{"compound": "Hf2FeSi2", "space_group": "C2/m, #12", "method": "r2SCAN", "volume increase of the magnetic state relative to the nonmagnetic state [%]": 1.31, "magnetic deformation proxy [%]": 0.33}